Computed values

Y2NiZn3 (Pmm2, orthorhombic); r²SCAN; unit-cell volume (Z = 1) 115.9 Å³; volume per atom 19.32 Å³